First-principles data

BiRhSc4 (P21/m, #11) | r2SCAN meta-GGA | nearest neighbours (Sc–Rh): 2.64 Å | nearest neighbours (Sc–Bi): 3.00 Å